DFT results

compound	symmetry	functional	result
AlScTa2O8	P2	DFT-PBEsol	volume of the unit cell 130.0 Å³; number of atoms in the cell 12; volume per atom 10.83 Å³
Nb7Ti	I4/mmm	hybrid DFT (HSE06)	volume of the unit cell 284.0 Å³; number of atoms in the cell 16; volume per atom 17.75 Å³
NaBaSrO6At	F-43m	DFT (r2SCAN)	volume of the unit cell 590.9 Å³; number of formula units Z 4
CoPt2Zn	P4mm	DFT (r2SCAN)	volume of the unit cell 55.58 Å³; number of atoms in the cell 4
TaWAl6	P4/mmm	PET-OMAD-S (machine-learned potential)	volume of the unit cell (Z = 1) 121.5 Å³; volume per atom 15.18 Å³
MgHg4SeTe4	Imm2	DFT-PBEsol	volume of the unit cell 657.3 Å³; number of atoms in the cell 20; volume per atom 32.87 Å³
Fe3Ir13	Im-3m	DFT (r2SCAN)	volume of the unit cell (32 atoms) 445.1 Å³; volume per atom 13.91 Å³
alpha-LiH2N	I-4	MACE-MPA-0 (machine-learned potential)	volume of the unit cell 268.5 Å³; number of formula units Z 8; volume per atom 8.391 Å³
LaInSc2Te2	P4mm	DFT (LDA)	volume of the unit cell (Z = 1) 157.0 Å³; volume per atom 26.17 Å³
Ca2LuWO6	C2/m	AM05	volume of the unit cell 255.5 Å³; number of formula units Z 2
Ga3Al2P4Sb	Cm	GFN1-xTB (tight binding)	volume of the unit cell (20 atoms) 456.2 Å³
chalcopyrite LISe	-	PBE+D3	volume of the unit cell 413.2 Å³; number of atoms in the cell 16; volume per atom 25.83 Å³
Ti3Mo2WB6	C2	MACE-MPA-0 (machine-learned potential)	volume of the unit cell 250.7 Å³; number of formula units Z 2
BaSrSnBiO6	F-43m	OFR2	volume of the unit cell 602.7 Å³; number of formula units Z 4
Sc4O	Cmce	DFT (r2SCAN)	volume of the unit cell 387.0 Å³; number of atoms in the cell 20
HfGeTi2O8	P3	SevenNet-l3i5 (machine-learned potential)	volume of the unit cell 300.6 Å³; number of atoms in the cell 12